We ran PBEsol on SrCd2In (space group P4/mmm) and found that its unit cell volume is 106.2 Å³ and its number of atoms in the cell is 4.
We ran r²SCAN+rVV10 on Pt(SO4)2 (space group P21/c) and found that its unit cell volume (44 atoms) is 572.0 Å³.